With r2SCAN, we obtain for InLa$_2$Pd$_3$Sn$_4$ [P$\bar{4}$m2, no. 115] a mean Bader basin volume (La) of 24.1 Å³, a mean Bader basin volume (Pd) of 23.2 Å³, a mean Bader basin volume (In) of 22.7 Å³ and a mean Bader basin volume (Sn) of 24.0 Å³.
Calculations on F$_5$Li$_2$PbRb [P4/mmm, no. 123] with r2SCAN yield a mean Bader basin volume (Rb) of 22.8 Å³, a mean Bader basin volume (Li) of 3.1 Å³, a mean Bader basin volume (Pb) of 20.2 Å³ and a mean Bader basin volume (F) of 15.1 Å³.
With r2SCAN+rVV10, we obtain for Rb2NaBP2 [C2/m] a mean Bader basin volume (Rb) of 30.2 Å³, a mean Bader basin volume (Na) of 10.7 Å³, a mean Bader basin volume (B) of 19.0 Å³ and a mean Bader basin volume (P) of 40.2 Å³.
Calculations on CClFY$_2$ [P3m1, no. 156] with r2SCAN+rVV10 yield a mean Bader basin volume (Y) of 13.9 Å³, a mean Bader basin volume (C) of 20.2 Å³, a mean Bader basin volume (Cl) of 27.4 Å³ and a mean Bader basin volume (F) of 14.1 Å³.
Calculations on Al$_2$Sb$_6$Sr$_5$ [Pbam, no. 55] with r2SCAN+rVV10 yield a mean Bader basin volume (Sr) of 20.6 Å³, a mean Bader basin volume (Al) of 12.7 Å³ and a mean Bader basin volume (Sb) of 49.1 Å³.
With r2SCAN+rVV10, we obtain for AlCa$_4$N [Cmcm, no. 63] a mean Bader basin volume (Ca) of 17.1 Å³, a mean Bader basin volume (Al) of 66.2 Å³ and a mean Bader basin volume (N) of 21.0 Å³.
With r2SCAN, we obtain for MgZrO3 [Pnma] a mean Bader basin volume (Mg) of 5.2 Å³, a mean Bader basin volume (Zr) of 9.9 Å³ and a mean Bader basin volume (O) of 14.1 Å³.
With r2SCAN, we obtain for F$_6$KPd [R$\bar{3}$m, no. 166] a mean Bader basin volume (K) of 18.5 Å³, a mean Bader basin volume (Pd) of 9.7 Å³ and a mean Bader basin volume (F) of 14.6 Å³.